Calculated properties

Compound  Functional  Remark  Result
WSe2 with 10^18 niobium dopant atoms per cubic centimetre, synthesized at 600 °C with the anion share set to 0.1  Ours   (r²SCAN)  an upper limit  compensating charge density (log10 of the value in cm⁻³) 12
solid solution of 40 mol% AlSb in GaSb, Be-doped at a level of 10^17.3 cm⁻³, grown under hydrogen (10^−3 bar, 400 °C, anion share 0.65) and thermally annealed at 350 °C  HSE (33% exact exchange) defect energies in mass action  an upper limit  compensating charge density (log10 of the value in cm⁻³) 12
Ge:Ga (N_Ga = 10^20.2 cm⁻³, T_growth = 875 °C)  VASP (PBEsol)  an upper limit  compensating charge density (log10 of the value in cm⁻³) 12
10^19.5 cm⁻³ As-doped CuGaSe2 from growth at 950 °C, Cu share 1 and anion share 0.7  Ours   (r²SCAN)  -  compensating charge density (log10 of the value in cm⁻³) 19.63; supersaturation in energy terms 0.187 eV
GaSb with 45% GaAs, doped with 10^17.8 cm⁻³ Zn, grown at 450 °C with anion share 0.5 and 10^−1 bar of hydrogen, annealed at 450 °C  HSE (33% exact exchange) defect energies in mass action  an upper limit  compensating charge density (log10 of the value in cm⁻³) 12
SnSe with 10^18.8 sodium dopant atoms per cubic centimetre, synthesized at 300 °C with the anion share set to 1  VASP (PBEsol)  an upper limit  compensating charge density (log10 of the value in cm⁻³) 12
GaSb doped to 10^19.26 cm⁻³ with zinc, grown at 400 °C in 10^−4 bar of hydrogen with the anion chemical potential a fraction 0.55 of the way from the anion-poor to the anion-rich limit, and subsequently annealed at 350 °C  Ours   (r²SCAN)  an upper limit  compensating charge density (log10 of the value in cm⁻³) 12
BP with 10^17 beryllium dopant atoms per cubic centimetre, synthesized at 1100 °C with the anion share set to 0.5  HSE (25% exact exchange, 33% in cubic BN) defect energies in mass action  an upper limit  compensating charge density (log10 of the value in cm⁻³) 12